First-principles data

When AgCu2TaTe4 (P-42m) is calculated with r2SCAN, the unit cell volume is 228.6 Å³ and the number of formula units Z is 1.